{"compound": "monoclinic calcium nickel oxide (Ca2Ni3O8)", "space_group": "No. 12", "method": "G0W0 from r²SCAN, before the exciton", "calculated G0W0 band gap without excitonic effects [eV]": 2.00}
{"compound": "breyite (CaSiO3)", "space_group": "P-1", "method": "G0W0 from r²SCAN, before the exciton", "calculated G0W0 band gap without excitonic effects [eV]": 7.98}
{"compound": "hexagonal yttrium tantalum oxide (YTa7O19)", "space_group": "No. 188", "method": "G0W0 from r²SCAN, before the exciton", "calculated G0W0 band gap without excitonic effects [eV]": 5.08}
{"compound": "monoclinic ordered Ga0.75Al0.25N", "space_group": "No. 6", "method": "G0W0 from r²SCAN, before the exciton", "calculated G0W0 band gap without excitonic effects [eV]": 4.11}
{"compound": "triclinic C12H11BNF3", "space_group": "No. 1", "method": "G0W0 from r²SCAN, before the exciton", "calculated G0W0 band gap without excitonic effects [eV]": 4.18}